First-principles data

Crystal & Space group & Theory & Remark & Result \\
\hline
HoGaBr6 & C2/m & r²SCAN+rVV10 & 4f moments left out & net moment 0.00 μB per formula unit \\
potassium sodium iron fluoride (KNaFeF$_{4}$) & Fmm2 & DFT-LDA & - & total spin moment 0.00 μB/formula unit \\
palladium titanium telluride (PdTiTe$_{2}$) & Pmn2$_{1}$ & GGA-PBEsol & - & magnetic moment 0.00 μB per formula unit \\
Sc-Ti-Zn compound Sc$_{5}$TiZn$_{6}$ & Immm & HSE & another spin order may be lower & total spin moment per formula unit 2.01 μB \\
La3AgO5 & R3m & r²SCAN & - & net magnetic moment 0.00 μB per formula unit \\
cesium thorium selenide (Cs$_{2}$Th$_{2}$Se$_{5}$) & Cmce & r²SCAN+rVV10 & - & net moment 0.00 μB/formula unit \\
thorium nickel antimonide (Th$_{3}$Ni$_{4}$Sb$_{4}$) & I$\bar{4}$2m & r²SCAN & - & net moment 0.00 μB per formula unit \\
BPS$_{4}$ & I222 & HSE & - & net moment 0.00 μB per formula unit \\
SnAl$_{2}$Ga$_{3}$La$_{3}$O$_{14}$ & P321 & r²SCAN & - & total spin moment 0.00 μB/formula unit \\
Sc-Zr-Ni compound ScZr$_{2}$Ni$_{9}$ & R$\bar{3}$m & r²SCAN & - & total spin moment 0.61 μB per formula unit \\
Li-Rh-Sn compound Li$_{3}$Rh$_{2}$Sn$_{3}$ & R3m & r²SCAN & - & magnetic moment 0.00 μB/formula unit \\
Co6In2CN & Fm-3m & GAM & another spin order may be lower & magnetic moment per formula unit 6.32 μB \\